{"formula": "half-Heusler SnAuY", "case": "T = 600 K", "xc": "r2SCAN", "cubic anharmonic force as a percentage of the harmonic force at classical thermal displacements": 23, "percentage of the inverse lifetime of heat-carrying phonons due to four-phonon collisions": 11, "Wigner coherence term as a percentage of total κL": 2}
{"formula": "Ba4GaSbO8", "sg": "Cmmm", "case": "at 300 K", "xc": "r2SCAN", "cubic anharmonic force as a percentage of the harmonic force at classical thermal displacements": 16, "percentage of the inverse lifetime of heat-carrying phonons due to four-phonon collisions": 8, "Wigner coherence term as a percentage of total κL": 7}
{"formula": "monoclinic nickel(II) thiocyanate", "sg": "#12", "case": "T = 300 K", "xc": "r2SCAN+rVV10", "cubic anharmonic force as a percentage of the harmonic force at classical thermal displacements": 16}
{"formula": "rhombohedral YbRbO2", "sg": "#166", "case": "T = 300 K", "xc": "r2SCAN", "cubic anharmonic force as a percentage of the harmonic force at classical thermal displacements": 18, "percentage of the inverse lifetime of heat-carrying phonons due to four-phonon collisions": 15, "Wigner coherence term as a percentage of total κL": 1}
{"formula": "Mg2FeF6", "sg": "P42/mnm", "case": "at 600 K", "xc": "r2SCAN+U", "cubic anharmonic force as a percentage of the harmonic force at classical thermal displacements": 29, "percentage of the inverse lifetime of heat-carrying phonons due to four-phonon collisions": 17, "Wigner coherence term as a percentage of total κL": 19}
{"formula": "carbon nitride imide (C2HN3)", "case": "T = 600 K", "xc": "r2SCAN", "cubic anharmonic force as a percentage of the harmonic force at classical thermal displacements": 12, "percentage of the inverse lifetime of heat-carrying phonons due to four-phonon collisions": 12}
{"formula": "tetragonal Zn2GeSiN4", "sg": "#121", "case": "T = 600 K", "xc": "r2SCAN", "cubic anharmonic force as a percentage of the harmonic force at classical thermal displacements": 18, "percentage of the inverse lifetime of heat-carrying phonons due to four-phonon collisions": 7, "Wigner coherence term as a percentage of total κL": 1}
{"formula": "cubic LaCa3P3", "sg": "#198", "case": "T = 300 K", "xc": "r2SCAN", "cubic anharmonic force as a percentage of the harmonic force at classical thermal displacements": 16, "percentage of the inverse lifetime of heat-carrying phonons due to four-phonon collisions": 6, "Wigner coherence term as a percentage of total κL": 14}
{"formula": "Si5O(PO4)6", "sg": "R-3", "case": "at 600 K", "xc": "r2SCAN", "cubic anharmonic force as a percentage of the harmonic force at classical thermal displacements": 16, "percentage of the inverse lifetime of heat-carrying phonons due to four-phonon collisions": 17, "Wigner coherence term as a percentage of total κL": 23}
{"formula": "beta-lithium nitridoborate", "case": "T = 300 K", "xc": "r2SCAN", "cubic anharmonic force as a percentage of the harmonic force at classical thermal displacements": 19, "percentage of the inverse lifetime of heat-carrying phonons due to four-phonon collisions": 20, "Wigner coherence term as a percentage of total κL": 32}
{"formula": "rhombohedral aluminium carbide", "case": "T = 600 K", "xc": "r2SCAN", "cubic anharmonic force as a percentage of the harmonic force at classical thermal displacements": 18, "percentage of the inverse lifetime of heat-carrying phonons due to four-phonon collisions": 9, "Wigner coherence term as a percentage of total κL": 4}
{"formula": "monoclinic IrSiTe", "sg": "#14", "case": "T = 300 K", "xc": "r2SCAN", "cubic anharmonic force as a percentage of the harmonic force at classical thermal displacements": 12, "percentage of the inverse lifetime of heat-carrying phonons due to four-phonon collisions": 3, "Wigner coherence term as a percentage of total κL": 0.00}
{"formula": "triclinic Co3NiLa4O12", "sg": "#2", "case": "T = 600 K", "xc": "r2SCAN+U", "cubic anharmonic force as a percentage of the harmonic force at classical thermal displacements": 22, "percentage of the inverse lifetime of heat-carrying phonons due to four-phonon collisions": 13, "Wigner coherence term as a percentage of total κL": 34}
{"formula": "wurtzite-stannite CdLi2GeS4", "case": "T = 600 K", "xc": "r2SCAN", "cubic anharmonic force as a percentage of the harmonic force at classical thermal displacements": 30, "percentage of the inverse lifetime of heat-carrying phonons due to four-phonon collisions": 19, "Wigner coherence term as a percentage of total κL": 8}
{"formula": "Ni8GeSi7", "sg": "P-1", "case": "at 600 K", "xc": "r2SCAN", "cubic anharmonic force as a percentage of the harmonic force at classical thermal displacements": 25, "percentage of the inverse lifetime of heat-carrying phonons due to four-phonon collisions": 5}
{"formula": "tetragonal Hf2Ge", "sg": "#140", "case": "T = 300 K", "xc": "r2SCAN", "cubic anharmonic force as a percentage of the harmonic force at classical thermal displacements": 11, "percentage of the inverse lifetime of heat-carrying phonons due to four-phonon collisions": 5, "Wigner coherence term as a percentage of total κL": 0.00}
{"formula": "NaBa3PaO6", "sg": "R-3c", "case": "at 300 K", "xc": "r2SCAN", "cubic anharmonic force as a percentage of the harmonic force at classical thermal displacements": 17, "percentage of the inverse lifetime of heat-carrying phonons due to four-phonon collisions": 10, "Wigner coherence term as a percentage of total κL": 17}
{"formula": "rhombohedral NbSr3NaO6", "sg": "#167", "case": "T = 600 K", "xc": "r2SCAN", "cubic anharmonic force as a percentage of the harmonic force at classical thermal displacements": 23, "percentage of the inverse lifetime of heat-carrying phonons due to four-phonon collisions": 12, "Wigner coherence term as a percentage of total κL": 28}
{"formula": "rhombohedral CoLa2Ba2Te2O12", "sg": "#148", "case": "T = 300 K", "xc": "r2SCAN+U", "cubic anharmonic force as a percentage of the harmonic force at classical thermal displacements": 15, "percentage of the inverse lifetime of heat-carrying phonons due to four-phonon collisions": 10, "Wigner coherence term as a percentage of total κL": 12}
{"formula": "Cu6TaNbTe8", "sg": "P-4m2", "case": "at 600 K", "xc": "r2SCAN+rVV10", "cubic anharmonic force as a percentage of the harmonic force at classical thermal displacements": 27, "percentage of the inverse lifetime of heat-carrying phonons due to four-phonon collisions": 15, "Wigner coherence term as a percentage of total κL": 4}
{"formula": "monoclinic GaCdCuS3", "sg": "#8", "case": "T = 300 K", "xc": "r2SCAN", "cubic anharmonic force as a percentage of the harmonic force at classical thermal displacements": 21, "percentage of the inverse lifetime of heat-carrying phonons due to four-phonon collisions": 18, "Wigner coherence term as a percentage of total κL": 2}
{"formula": "rhombohedral SnSiO3", "sg": "#148", "case": "T = 600 K", "xc": "r2SCAN+rVV10", "cubic anharmonic force as a percentage of the harmonic force at classical thermal displacements": 16, "percentage of the inverse lifetime of heat-carrying phonons due to four-phonon collisions": 4, "Wigner coherence term as a percentage of total κL": 5}
{"formula": "orthorhombic stannous oxide", "sg": "#31", "case": "T = 300 K", "xc": "r2SCAN+rVV10", "cubic anharmonic force as a percentage of the harmonic force at classical thermal displacements": 19, "percentage of the inverse lifetime of heat-carrying phonons due to four-phonon collisions": 8, "Wigner coherence term as a percentage of total κL": 0.00}
{"formula": "tetragonal barium trisulfide", "sg": "#113", "case": "T = 600 K", "xc": "r2SCAN+rVV10", "cubic anharmonic force as a percentage of the harmonic force at classical thermal displacements": 29, "percentage of the inverse lifetime of heat-carrying phonons due to four-phonon collisions": 13, "Wigner coherence term as a percentage of total κL": 11}